Formula; Symmetry; Functional; Result
Ca3 Se1 Te2; Immm; r2SCAN+rVV10; "⟨V_Bader⟩(Ca) 14.5 Å3; ⟨V_Bader⟩(Te) 47.6 Å3; ⟨V_Bader⟩(Se) 40.8 Å3"
La3 Np2 O10; P-1; r2SCAN+U; "⟨V_Bader⟩(La) 17.8 Å3; ⟨V_Bader⟩(Np) 14.4 Å3; ⟨V_Bader⟩(O) 13.2 Å3"
F6 K1 Sn2 Tl1; C2/c; DFT-r2SCAN; "⟨V_Bader⟩(K) 19.5 Å3; ⟨V_Bader⟩(Tl) 31.2 Å3; ⟨V_Bader⟩(Sn) 24.9 Å3; ⟨V_Bader⟩(F) 16.8 Å3"
Ag6 Au5 Ga1; C2/m; DFT-r2SCAN; "⟨V_Bader⟩(Ag) 16.3 Å3; ⟨V_Bader⟩(Au) 19.0 Å3; ⟨V_Bader⟩(Ga) 14.1 Å3"